Simulation summary

BaAg2SnS2Se2 (space group C2, #5); DFT-HSE06; minimum nearest-neighbour distance: 2.404 angstrom